crystal  symmetry  system  method  remark  result
Ce<sub>5</sub>YN<sub>6</sub>  C2/m  -  HSE  -  highest Ce on-site moment magnitude within atom-centered spheres 0.86 μ_B
Pb<sub>2</sub>MgReO<sub>6</sub>  Fm-3m  -  HSE  -  calculated single-spin-channel band gap 2.98 eV
NaFeIn<sub>2</sub>F<sub>6</sub>  Fm-3m  -  r²SCAN+U  -  mean atomic volume 15 Å³/atom
LaCuMgFeO<sub>6</sub>  Pc  -  HSE  -  calculated VBM–CBM gap 1.1 eV
La<sub>4</sub>TaN<sub>5</sub>  I4  -  r²SCAN  -  calculated VBM–CBM gap 0.0 eV
Lu<sub>4</sub>CuIn<sub>3</sub>  P4/mmm  +2.4% biaxial strain in the (001) plane  r²SCAN  -  mean atomic volume 24 Å³/atom
Cd<sub>2</sub>ZnO<sub>3</sub>  Imm2  valence-band holes  r²SCAN+SOC  The undoped crystal's own electrons and holes change the coefficient by 10 μV/K or more up to 10¹⁸ per cm³ at 300 K, up to 10²⁰ at 600 K and up to 10²⁰ at 900 K, and the second set's often at heavier doping and lower temperature too. Those values, of which some even have their sign reversed, hang on the gap, and on giving electrons and holes the same relaxation time. r2SCAN usually makes a gap too narrow. HSE06 gives these bands a gap of 1.25 eV  S (900 K, doping 1e+18 cm⁻³) -104 uV/K; S (900 K, doping 1e+19 cm⁻³) -69 uV/K; S (900 K, doping 1e+20 cm⁻³) 284 uV/K; S (900 K, doping 1e+21 cm⁻³) 226 uV/K
Hf<sub>4</sub>ZrSe<sub>8</sub>Te<sub>2</sub>  Cm  isolated sheet, 2 layers  rVV10  -  cleaving energy 0.4 J/m²
NaMg<sub>4</sub>Bi<sub>3</sub>  R-3m  -  r²SCAN+rVV10  -  per-atom electron population of the occupied Bi(6s) states 1.8; occupied Bi 6s band centre relative to the VBM -10.60 eV; per-atom electron population of the occupied Bi(6p) states 4.8; occupied Bi 6p band centre relative to the VBM -2.05 eV
YbSc2Bi  Cmcm  -  r²SCAN+rVV10  -  DOS(E<sub>F</sub>) 0.64 per eV per atom
dizirconium silicide (Zr<sub>2</sub>Si)  I4/mcm  -  r²SCAN  -  photon-energy span of the hyperbolic band 0.00 eV; CIELAB chroma 4; L* value 76; CIELAB red–green component 4; b* 1; minimum plasma energy over polarizations 2.86 eV
Ti<sub>3</sub>Pt  Pm-3n  Ir<sub>Ti</sub>, 1 in 24  HSE  -  energy of substitution -1.7 eV
B<sub>4</sub>AlP<sub>3</sub>Sb<sub>2</sub>  Imm2  -  r²SCAN  -  density ρ 4.299 g/cc; mean nearest-neighbour distance 2.113 Å; a-axis lattice constant 3.444 Å; b-axis length 3.543 Å; lattice constant c 25.74 Å; average nearest-neighbor distance at the 4-coordinate B site 2.113 Å
V<sub>3</sub>O<sub>5</sub>F<sub>3</sub>  Cc  -  r²SCAN+U  -  bulk elastic modulus 57 GPa
C<sub>23</sub>H<sub>34</sub>O<sub>3</sub>  P1  -  r²SCAN+rVV10 shifted to the HSE06 gap  -  n(589 nm) at 37° from c 1.60; refractive index at 589 nm for light polarized at 28° to b 1.70; n(589 nm) at 53° from c 1.72
Ta3Nb3C4  Amm2  -  AM05  -  mean atomic volume 12 Å³/atom